First-principles data

At the PBE level, copper(II) sulfide (P63/mmc) shows a unit cell volume of 59.84 Å³ and a number of atoms in the cell of 4.
According to r2SCAN, In5AlAs6 (R3) has a volume of the conventional unit cell (hexagonal axes, Z = 3) of 987.6 Å³.
At the r2SCAN level, aluminum monoxide (P63/mmc) shows a unit-cell volume (8 atoms) of 98.88 Å³ and a volume per atom of 12.36 Å³.
According to r2SCAN, KSiBO4 (P63) has a cell volume V of 163.1 Å³ and a number of atoms in the cell of 14.
According to PBEsol, Pt2Co3NiCu6 (Cm) has a unit cell volume (24 atoms) of 283.3 Å³.
According to vdW-DF3-opt2, Ir7Al (Fm-3m) has a unit cell volume of 453.8 Å³ and a number of formula units Z of 4.
At the PBEsol level, Ca2TiSnO6 (Pmm2) shows a volume of the unit cell (10 atoms) of 125.4 Å³.
At the r2SCAN level, PdAu6 (P4/mmm) shows a cell volume V of 129.2 Å³, a number of formula units Z of 1 and a volume per atom of 18.45 Å³.
At the LDA level, GeBiSb3Te7 (P3m1) shows a cell volume (12 atoms) of 363.8 Å³.
At the SCAN+rVV10 level, TlLiZnS2 (I-4m2) shows a unit-cell volume (10 atoms) of 201.6 Å³.
At the WC level, Cs2MnF2Cl4 (I4/mmm) shows a conventional cell volume of 483.6 Å³, a number of formula units Z of 2 and a volume per atom of 26.87 Å³.
At the PBE level, VNbCP (P-6m2) shows a unit cell volume (Z = 2) of 99.28 Å³.
According to HSE06, Pb2HfTiO6 (Cm) has a unit cell volume of 272.8 Å³ and a number of formula units Z of 2.
According to r²SCAN+rVV10, cesium lead bromide (R-3) has a unit-cell volume (hexagonal axes) of 1262 Å³, a number of atoms in the cell of 30 and a volume per atom of 42.08 Å³.
At the r2SCAN level, BaSr(O2)2 (C2/m) shows a unit-cell volume of 186.8 Å³, a number of atoms in the cell of 12 and a volume per atom of 15.57 Å³.
According to revTPSS, HfCu4Al (F-43m) has a cell volume (24 atoms) of 321.9 Å³.
According to r2SCAN, TlInF6 (R-3) has a unit cell volume (hexagonal axes) of 363.8 Å³, a number of formula units Z of 3 and a volume per atom of 15.16 Å³.
According to HSEsol, Y2SnTe3 (P-4m2) has a unit cell volume of 164.8 Å³ and a number of atoms in the cell of 6.
At the PBEsol level, Zn4S3Te (R3m) shows a cell volume V (hexagonal axes) of 509.9 Å³ and a number of formula units Z of 3.
At the EAM (force field) level, Pd4Ag5 (C2/m) shows a unit cell volume of 284.7 Å³, a number of atoms in the cell of 18 and a volume per atom of 15.81 Å³.
At the r2SCAN level, LiGe2N3 (C2/m) shows a unit cell volume (Z = 4) of 216.0 Å³.
At the PBEsol level, LaCuPt4 (Cmmm) shows a unit cell volume of 211.2 Å³ and a number of atoms in the cell of 12.
At the r2SCAN level, Sr3CaHg8 (Cm) shows a cell volume of 665.2 Å³ and a number of formula units Z of 2.
According to PBEsol, In2GaNSb2 (P3m1) has a unit cell volume (6 atoms) of 153.9 Å³ and a volume per atom of 25.66 Å³.